Computed values

PET-OMAD-S (machine-learned potential) run on TiBi2AlO6 (R-3) finished: unit-cell volume (hexagonal axes) = 342.7 Å³, number of formula units Z = 3, volume per atom = 11.42 Å³
HSE06 run on WRu4Al3 (I4/mmm) finished: unit-cell volume = 216.0 Å³, number of atoms in the cell = 16